Task: estimate the r²SCAN+U result for Ni2V4O9 in Cc.
Answer: electron mass (along a) 5.0 m_e, electron mass (normal to the ab plane) 12 m_e and electron mass (along b) 13 m_e